Simulation summary

Task: estimate the r2SCAN+rVV10 result for C12H12N2O6 (P-1).
Answer: electron effective mass along a 1.3 m_0

Q: What does r2SCAN meta-GGA give for perovskite BiO3Rh?
A: The electron effective mass along a is 1.4 m_0, the electron effective mass along the c axis is 1.9 m_0 and the effective mass of electrons along the crystallographic b axis is 4.0 m_0.

Q: What does r2SCAN+rVV10 give for AgCaSe3Y (#11)?
A: The effective mass of electrons at an angle of 4° to the crystallographic a axis is 0.30 m_0, the effective mass of electrons along the crystallographic b axis is 0.34 m_0 and the me* at 4° from the ab-plane normal is 1.7 m_0.

Q: What does r2SCAN+rVV10 give for Ba8ISb5 (#82)?
A: The electron eff. mass (ab plane) is 1.2 m_0 and the electron effective mass along the c axis is 0.32 m_0.

Q: What does r2SCAN+U give for MnCrO4 (manganese(II) chromate) (#63)?
A: The effective mass of electrons along the crystallographic b axis is 0.68 m_0, the electron effective mass along a is 1.1 m_0 and the electron effective mass along the c axis is 1.5 m_0.

Task: estimate the r2SCAN+U result for F6Fr2Mo (#139).
Answer: electron eff. mass (ab plane) 16 m_0

Task: estimate the r2SCAN+rVV10 result for RbIn2AcBr6 (R3).
Answer: electron eff. mass (ab plane) 1.3 m_0 and electron effective mass along the c axis 1.2 m_0

Q: What does r2SCAN+U give for O′3-type Co2Na3O6Sb?
A: The effective mass of electrons at an angle of 3° to the crystallographic a axis is 0.40 m_0, the effective mass of electrons along the crystallographic b axis is 0.41 m_0 and the me* at 3° from the ab-plane normal is 0.68 m_0.

Q: What does r2SCAN+rVV10 give for Br2Cl4Rb2Re (#139)?
A: The electron eff. mass (ab plane) is 1.8 m_0 and the electron effective mass along the c axis is 47 m_0.

Q: What does r2SCAN+rVV10 give for C4H5N (#62)?
A: The effective mass of electrons along the crystallographic b axis is 0.87 m_0, the electron effective mass along the c axis is 1.8 m_0 and the electron effective mass along a is 3.0 m_0.

Q: What does r2SCAN meta-GGA give for Ca2ScGaSe5 (Cmc21)?
A: The electron effective mass along a is 0.31 m_0, the electron effective mass along the c axis is 0.60 m_0 and the effective mass of electrons along the crystallographic b axis is 2.5 m_0.

Q: What does r2SCAN+rVV10 give for ordered Ba0.5Sr0.5Br2 (#166)?
A: The electron eff. mass (ab plane) is 0.53 m_0 and the electron effective mass along the c axis is 0.52 m_0.